First-principles data

formula  symmetry  system  theory  remark  result
Nb4AlSnC2  P-6m2  -  DFT-r2SCAN  -  Re(ε) at 633 nm 3.9; absorptive part ε2 of the complex permittivity for 633 nm light 17
Ga in place of Si at the interface of CaF2 on Si(111)  -  0.49×10¹⁴ per cm²  DFT-r2SCAN  a nearly equal site gives another shift; an idealized interface; this method failed its lab check  impurity energy at the interface relative to the Si interior -0.10 eV